Computed values

crystal & space group & functional & result \\
\hline
tetragonal MgPt2In intermetallic & P4/mmm & PBEsol & unit cell volume 65.13 Å³; number of formula units Z 1 \\
tetragonal barium calcium zirconium oxide BaCaZr2O6 & I-42m & MACE-MPA-0 (machine-learned potential) & unit cell volume 289.4 Å³; number of formula units Z 2 \\
tetragonal strontium lead selenide SrPbSe2 & P4/mmm & HSE06 & unit cell volume 120.2 Å³; number of formula units Z 1 \\
Ti3Sb & P63/mmc & PBE & volume of the unit cell 142.3 Å³; number of atoms in the cell 8 \\
tetragonal MgLa2Y intermetallic & P4mm & PBEsol & cell volume V 122.8 Å³; number of atoms in the cell 4 \\
RbICl2 & P63/mmc & rMS-RPBEl & cell volume 437.0 Å³; number of formula units Z 2 \\
hexagonal LiCu2Sn intermetallic & P6_3/mmc & r2SCAN & cell volume V 120.2 Å³; number of atoms in the cell 8 \\
trigonal scandium copper beryllium phosphide ScCuBeP2 & P3m1 & r2SCAN & unit cell volume 74.65 Å³; number of atoms in the cell 5 \\